Calculated properties

When Lu₅Ni₂Sb (lutetium nickel antimonide) (space group I4/mcm, No. 140) is calculated with r²SCAN+rVV10, the spin polarisation of the current, negative for the minority spin is 0.0 %, the root-mean-square Fermi velocity is 2.25 10⁵ m/s, the lowest plasma frequency of any direction is 1.99 eV, the resistivity times mean free path is 26.7 10⁻¹⁶ Ω m², the resistivity times mean free path, along the best axis is 23.2 10⁻¹⁶ Ω m² and the resistivity times mean free path, along the worst axis is 28.9 10⁻¹⁶ Ω m².